Computed values

Calculations on CdI2-type iridium ditelluride with rVV10 yield a unit cell volume (Z = 1) of 77.82 Å³ and a volume per atom of 25.94 Å³.
With r2SCAN meta-GGA, we obtain for Al3Ga2P2As3 in R3m, No. 160 a unit cell volume (hexagonal axes) of 654.8 Å³ and a number of formula units Z of 3.
With r2SCAN meta-GGA, we obtain for Ga2AuLiS4 in I-4, No. 82 a unit cell volume (16 atoms) of 328.3 Å³.
Calculations on TiSi2O6 in C2, No. 5 with rigid-ion Morse (force field) yield a unit cell volume (Z = 2) of 258.5 Å³ and a volume per atom of 14.36 Å³.
With r2SCAN meta-GGA, we obtain for BeLi2Ge in F-43m, No. 216 a unit cell volume of 194.6 Å³, a number of formula units Z of 4 and a volume per atom of 12.16 Å³.
Calculations on Co2Cs2O5 in P-3c1, No. 165 with r2SCAN meta-GGA yield a unit cell volume of 424.8 Å³ and a number of atoms in the cell of 18.
Calculations on Hg2AuKH2 in Immm, No. 71 with r²SCAN+rVV10 yield a unit cell volume of 261.7 Å³ and a number of atoms in the cell of 12.
With CHGNet 0.3.0 (machine-learned potential), we obtain for NiRu in P4/mmm, No. 123 a unit cell volume (2 atoms) of 24.65 Å³.
With r²SCAN+rVV10, we obtain for VCd3Zn4Sn8Sb16 in P1 a unit cell volume of 1039 Å³ and a number of formula units Z of 1.
Calculations on Nb4Mo3WB4 in Cm with DFT (PBEsol) yield a unit cell volume (24 atoms) of 303.5 Å³.
With DFT-LDA, we obtain for InGaN2 in Cm a unit cell volume (16 atoms) of 210.4 Å³.
Calculations on CeRb2O3 in C2/m, No. 12 with HSE06 hybrid DFT yield a unit cell volume of 457.2 Å³ and a number of formula units Z of 4.